Q: What does HSE give for SiGe in P-3m1 (+0.75% biaxial strain in the (0001) plane)?
A: The calculated band gap is 0.70 eV.
Experimentally, Si0.5Ge0.5 (alloy, amorphous) has an optical gap of 1.45 eV (film, hydrogenated a-Si,Ge:H, about 50 at.% Ge, glow discharge, Tauc plot).